YScPt2Sb2 (space group P-4m2, tetragonal) by r2SCAN (remark: doubtful: it includes the strain energy of another functional's geometry) → energy of mixing from YPtSb and ScPtSb in the F-43m structure 10.70 meV/atom